Simulation summary

According to PBEsol, VCrTi2Ta2C6 (C2) (remark: doubtful: it relaxed to a cell whose proportions differ from the given one's by over 8%) has a density of states within about 0.4 eV of the Fermi level of 0.453 states/eV per atom, a spin polarisation near the Fermi level of 9.18 %, a highest zone-centre vibration of the computed cell of 783.2 cm⁻¹, a largest spin moment on one atom of 1.065 μB and an energy of mixing from VTiTaC3 and CrTiTaC3 in the Imm2 structure of 0.773 meV/atom. At the PBEsol level, Mo2InGaO8 (Imm2) (+1.5% shear deformation between [001] and [010]) shows a density of states within about 0.4 eV of the Fermi level of 0.379 states/eV per atom, a spin polarisation near the Fermi level of 39.74 %, a largest spin moment on one atom of 0.552 μB, an energy relative to the unstrained cell of 0.825 meV/atom and a shear stress of 1.562 GPa.